First-principles data

Mo2W5 (#166) by PBEsol+DMFT => coefficient of the T-linear term in the electronic heat capacity 7.490 mJ/(mol K²)
CaAu2Al (#166) by r2SCAN meta-GGA => convex hull distance ΔE_hull 69 meV/atom, cohesive energy 3.81 eV atom⁻¹, electronic DOS g(E_F) 0.43 per eV per atom, γ_bare 4.04 mJ/(mol K²), crystal density 8.83 g/cm³, ΔE_f with SOC -0.699 eV atom⁻¹
Mg3Fe3O8 (#166) by r2SCAN+U => convex hull distance ΔE_hull 52 meV/atom, electronic DOS g(E_F) 0.18 per eV per atom, γ_bare 5.7 mJ/(mol K²), crystal density 4.19 g/cm³
KCeThTe6 (Amm2) by r2SCAN+rVV10 => convex hull distance ΔE_hull 23 meV/atom, cohesive energy 4.21 eV atom⁻¹, electronic DOS g(E_F) 0.40 per eV per atom, γ_bare 8.55 mJ/(mol K²), crystal density 6.12 g/cm³, ΔE_f with SOC -1.252 eV atom⁻¹
Sr2PtAg (#38) by r2SCAN meta-GGA => convex hull distance ΔE_hull 18 meV/atom, cohesive energy 3.64 eV atom⁻¹, electronic DOS g(E_F) 0.41 per eV per atom, γ_bare 3.88 mJ/(mol K²), crystal density 6.96 g/cm³, ΔE_f with SOC -0.570 eV atom⁻¹
Nb2Co2Ga (Immm) by r2SCAN meta-GGA => convex hull distance ΔE_hull 149 meV/atom, cohesive energy 5.18 eV atom⁻¹, electronic DOS g(E_F) 0.87 per eV per atom, γ_bare 10.20 mJ/(mol K²), crystal density 8.76 g/cm³
GeTa3S6 (P63/mcm) by r2SCAN meta-GGA => convex hull distance ΔE_hull 0.0 meV/atom, cohesive energy 5.63 eV atom⁻¹, electronic DOS g(E_F) 0.25 per eV per atom, γ_bare 5.9 mJ/(mol K²), crystal density 6.81 g/cm³, ΔE_f with SOC -1.075 eV atom⁻¹
BaFeCoP2 (F222) by PBEsol+DMFT => coefficient of the T-linear term in the electronic heat capacity 6.010 mJ/(mol K²)
ordered ScSb0.75P0.25 (#65) by r2SCAN meta-GGA => convex hull distance ΔE_hull 48 meV/atom, cohesive energy 4.61 eV atom⁻¹, electronic DOS g(E_F) 0.15 per eV per atom, γ_bare 0.72 mJ/(mol K²), crystal density 5.04 g/cm³, ΔE_f with SOC -1.217 eV atom⁻¹
Mg2Pd4Cu2B (#139) by r2SCAN meta-GGA => convex hull distance ΔE_hull 13 meV/atom, cohesive energy 4.20 eV atom⁻¹, electronic DOS g(E_F) 0.32 per eV per atom, γ_bare 6.66 mJ/(mol K²), crystal density 8.20 g/cm³
LaMg11Ni (C2/m) by r2SCAN meta-GGA => convex hull distance ΔE_hull 33 meV/atom, cohesive energy 2.17 eV atom⁻¹, electronic DOS g(E_F) 0.51 per eV per atom, γ_bare 15.5 mJ/(mol K²), crystal density 2.64 g/cm³
CeSiO4 (I41/amd) by r2SCAN meta-GGA => C_V,m at 50 K 13.2 J/(mol K), C_V,m at 100 K 43.2 J/(mol K), C_V,m at 200 K 83.4 J/(mol K), C_V,m at 298 K 105.6 J/(mol K), C_V,m at 600 K 133.8 J/(mol K), C_V,m at 1000 K 143.4 J/(mol K)